First-principles data

Calculations on Mg2Ni12P7 in P-6, hexagonal with r2SCAN yield an unscreened Drude plasma energy of 2.78 eV, an unscreened plasma energy (minimum over polarisation directions) of 2.39 eV, a lowest plasmon excitation energy of 19.98 eV, a plasmonic quality factor −ε1/ε2 at 633 nm of 0.15, a solar absorptance αs (opaque) of 43 % and a visible light transmission (VLT) through a 10 nm film of 32 %.